Computed values

With r2SCAN+U+rVV10, we obtain for Cs3LiCo2Br8 in P-3m1, #164 a magnetic moment per atom of 0.0 Bohr magnetons per atom.
With r2SCAN meta-GGA, we obtain for Li4Ta2O7 in P-1 a magnetic moment per atom of 0.0 Bohr magnetons per atom.
Calculations on Co in R-3m with BEEF-vdW yield a magnetic moment per atom of 1.6 Bohr magnetons per atom. In experiments on Co (P63/mmc), the saturation moment per atom is 1.72 μB (bulk).
With MS-B86bl, we obtain for CoV in Pm-3m, #221 a magnetic moment per atom of 1.0 Bohr magnetons per atom.
Calculations on Na3AmI6 in C2, #5 with r2SCAN+rVV10 yield a magnetic moment per atom of 0.0 Bohr magnetons per atom.
Calculations on CaCdO2 in Fd-3m, #227 with r2SCAN+rVV10 yield a magnetic moment per atom of 0.0 Bohr magnetons per atom.
Calculations on MnPt8 in I4/mmm, #139 with r2SCAN meta-GGA yield a magnetic moment per atom of 0.6 Bohr magnetons per atom.
With HSE06 hybrid DFT, we obtain for gupeiite (Fe3Si) a magnetic moment per atom of 2.0 Bohr magnetons per atom. When it is measured, the saturation moment per atom is 1.27 μB (D0_3, 6.5 K, bulk, prepared at 800 C).